La₂₀.₇Al₁₃.₈Zr₆.₁O₄₉.₈N₉.₅ glass; r2SCAN+rVV10 (remark: a learned potential made the glass; this method failed its lab check; its conductivities tend to be low); harmonic Allen-Feldman heat conductivity at 300 K: 0.741 W/(m K); thermal diffusivity at 300 K: 0.349 mm²/s
Sn₂₁.₂Ga₉.₁W₃.₄O₆₆.₃ glass; r2SCAN+rVV10 (remark: a learned potential made the glass; this method failed its lab check; its conductivities tend to be low); harmonic Allen-Feldman heat conductivity at 300 K: 0.772 W/(m K); thermal diffusivity at 300 K: 0.319 mm²/s
amorphous Si62N38 at 2.332 g/cm³; r2SCAN+rVV10 (remark: a learned potential made the glass; this method failed its lab check; its conductivities tend to be low); harmonic Allen-Feldman heat conductivity at 300 K: 0.862 W/(m K); thermal diffusivity at 300 K: 0.510 mm²/s
ZTO glass (Sn:Zn = 80:20); r2SCAN+rVV10 (remark: a learned potential made the glass; this method failed its lab check; its conductivities tend to be low); harmonic Allen-Feldman heat conductivity at 300 K: 0.817 W/(m K); thermal diffusivity at 300 K: 0.325 mm²/s